Computed values

Within a learned potential, harmonic, on a structure that the potential relaxed and DFT didn't, sodium manganese aluminum fluoride (Na5Mn2AlF12) (P-1) is found to have a vibrational entropy at 298 K from a machine-learning potential of 502 J/(mol K).